{"compound": "Al₃PtLa₂", "space_group": "P6₃/mmc, hexagonal", "method": "r2SCAN meta-GGA", "permittivity at 633 nm (ε1)": 1.7, "permittivity at 633 nm (ε2)": 25}
{"compound": "ZnPtYCa", "space_group": "Amm2, orthorhombic", "method": "r2SCAN meta-GGA", "permittivity at 633 nm (ε1)": -8.6, "permittivity at 633 nm (ε2)": 14}
{"compound": "ZrSc₄P₅", "space_group": "Immm, orthorhombic", "method": "r2SCAN meta-GGA", "permittivity at 633 nm (ε1)": 9.5, "permittivity at 633 nm (ε2)": 12}
{"compound": "AlIr₅Ta₄", "space_group": "Pmmm, orthorhombic", "method": "r2SCAN meta-GGA", "permittivity at 633 nm (ε1)": 11, "permittivity at 633 nm (ε2)": 19}
{"compound": "In₃ZnCa₂", "space_group": "Pmm2, orthorhombic", "method": "r2SCAN meta-GGA", "permittivity at 633 nm (ε1)": -12, "permittivity at 633 nm (ε2)": 25}
{"compound": "Ta₃SiN", "space_group": "Cmcm, orthorhombic", "method": "r2SCAN meta-GGA", "permittivity at 633 nm (ε1)": -1.1, "permittivity at 633 nm (ε2)": 22}
{"compound": "Pd₂RhMo", "space_group": "R3m, rhombohedral", "method": "r2SCAN meta-GGA", "permittivity at 633 nm (ε1)": -16, "permittivity at 633 nm (ε2)": 34}
{"compound": "Ga₃Ru₂Sr₂", "space_group": "C2/m, monoclinic", "method": "r2SCAN meta-GGA", "permittivity at 633 nm (ε1)": -4.2, "permittivity at 633 nm (ε2)": 14}
{"compound": "PdZrP", "space_group": "Pnma, orthorhombic", "method": "r2SCAN meta-GGA", "permittivity at 633 nm (ε1)": 11, "permittivity at 633 nm (ε2)": 20}
{"compound": "IrRuMnSi", "space_group": "F4̄3m, cubic", "method": "r2SCAN meta-GGA", "permittivity at 633 nm (ε1)": 9.1, "permittivity at 633 nm (ε2)": 25}
{"compound": "CuCoHf₂Ge₂", "space_group": "P3m1, trigonal", "method": "r2SCAN meta-GGA", "permittivity at 633 nm (ε1)": 14, "permittivity at 633 nm (ε2)": 23}
{"compound": "Ga₂Hf₂Mg", "space_group": "P4/mbm, tetragonal", "method": "r2SCAN meta-GGA", "permittivity at 633 nm (ε1)": -0.42, "permittivity at 633 nm (ε2)": 25}
{"compound": "half-Heusler AuLiSb", "method": "r2SCAN meta-GGA", "permittivity at 633 nm (ε1)": -5.2, "permittivity at 633 nm (ε2)": 2.1}
{"compound": "AlW₂Si", "space_group": "P4mm, tetragonal", "method": "r2SCAN meta-GGA", "permittivity at 633 nm (ε1)": 19, "permittivity at 633 nm (ε2)": 22}
{"compound": "Ca3MgIn2", "space_group": "P4/mmm", "method": "r2SCAN meta-GGA", "permittivity at 633 nm (ε1)": -6.3, "permittivity at 633 nm (ε2)": 13}
{"compound": "Ba2MnS4", "space_group": "I4/mmm", "method": "r2SCAN+rVV10", "permittivity at 633 nm (ε1)": 5.7, "permittivity at 633 nm (ε2)": 4.6}
{"compound": "CuSrGe", "space_group": "I4₁md, tetragonal", "method": "r2SCAN meta-GGA", "permittivity at 633 nm (ε1)": -7.1, "permittivity at 633 nm (ε2)": 12}
{"compound": "Al₂In₂Au₆Sr", "space_group": "C2/m, monoclinic", "method": "r2SCAN meta-GGA", "permittivity at 633 nm (ε1)": -15, "permittivity at 633 nm (ε2)": 20}
{"compound": "GaTi₄SiN₂", "space_group": "P6̄m2, hexagonal", "method": "r2SCAN meta-GGA", "permittivity at 633 nm (ε1)": 2.7, "permittivity at 633 nm (ε2)": 19}
{"compound": "PdTi₃N", "space_group": "Cmcm, orthorhombic", "method": "r2SCAN meta-GGA", "permittivity at 633 nm (ε1)": -2.5, "permittivity at 633 nm (ε2)": 22}
{"compound": "GaTiZr", "space_group": "P6₃/mmc, hexagonal", "method": "r2SCAN meta-GGA", "permittivity at 633 nm (ε1)": 3.0, "permittivity at 633 nm (ε2)": 21}
{"compound": "BiHg₂Rb₂", "space_group": "Immm, orthorhombic", "method": "r2SCAN+rVV10", "permittivity at 633 nm (ε1)": 10, "permittivity at 633 nm (ε2)": 19}
{"compound": "GaCuCa", "space_group": "Imm2, orthorhombic", "method": "r2SCAN meta-GGA", "permittivity at 633 nm (ε1)": -6.4, "permittivity at 633 nm (ε2)": 18}
{"compound": "Sc2Zr2N3", "space_group": "C2/m", "method": "r2SCAN meta-GGA", "permittivity at 633 nm (ε1)": -0.88, "permittivity at 633 nm (ε2)": 16}